Calculated properties

PET-OMat-S (machine-learned potential) predicts that BiIn (R-3m, rhombohedral) has a volume of the unit cell (hexagonal axes) of 182.7 Å³, a number of formula units Z of 3 and a volume per atom of 30.45 Å³.